DFT results

Crystal	Symmetry	Theory	Result
In4SnS4	Pa-3	HSEsol	volume of the conventional unit cell (72 atoms) 1896 Å³; volume per atom 26.33 Å³
SnMg2Br6	#12	PET-OMat-S+D3(BJ) (machine-learned potential)	volume of the conventional unit cell (Z = 2) 519.8 Å³
RuCr3Ta2	#166	r2SCAN meta-GGA	volume of the conventional unit cell (hexagonal axes) 252.5 Å³; number of atoms in the cell 18; volume per atom 14.03 Å³
MnSr3Br8	#21	r2SCAN+U+rVV10	volume of the conventional unit cell (24 atoms) 889.9 Å³
HgCd2C3N6	#12	SCAN+rVV10	volume of the conventional unit cell 320.3 Å³; number of atoms in the cell 24
PbSi5CGe5	#156	MS0	volume of the conventional unit cell (12 atoms) 247.7 Å³; volume per atom 20.64 Å³
Tl2La3	#71	r2SCAN meta-GGA	volume of the conventional unit cell (Z = 2) 331.9 Å³
skippenite (Bi2Se2Te)	-	r2SCAN+rVV10	volume of the conventional unit cell (hexagonal axes) 462.6 Å³; number of atoms in the cell 15